DFT results

Crystal  Space group  Functional  Result
TaCuO3  C2/m, No. 12  r²SCAN+U  shear modulus 31 GPa; Young's modulus 80 GPa
magnesium orthophosphate-III  -  r2SCAN meta-GGA  shear modulus 55 GPa; Young's modulus 140 GPa
Ni4Sc3Y  R-3m, No. 166  r2SCAN meta-GGA  shear modulus 35 GPa; Young's modulus 94 GPa
PrRhSi2  Cmcm  r2SCAN meta-GGA  shear modulus 51.8 GPa; Young's modulus 137 GPa; Poisson ratio 0.32; density 6.60 g/cm³; hydrostatic bulk modulus 124 GPa; universal anisotropy index 0.15
Ti2InSr3O9  P-3m1, No. 164  r2SCAN meta-GGA  shear modulus 78.4 GPa; Young's modulus 202 GPa; Poisson ratio 0.29; density 5.33 g/cm³; hydrostatic bulk modulus 157 GPa; universal anisotropy index 0.04
HgCu2SiTe3S  Cm, No. 8  r²SCAN+rVV10  shear modulus 24.2 GPa; Young's modulus 63.9 GPa; Poisson ratio 0.32; density 6.34 g/cm³; hydrostatic bulk modulus 59.4 GPa; universal anisotropy index 0.94
Sr2Pt3Si5  Ibam  r2SCAN meta-GGA  shear modulus 56.5 GPa; Young's modulus 146 GPa; Poisson ratio 0.30; density 8.25 g/cm³; hydrostatic bulk modulus 119 GPa
scheelite-type hafnium germanate  -  r²SCAN+rVV10  shear modulus 106 GPa; Young's modulus 278 GPa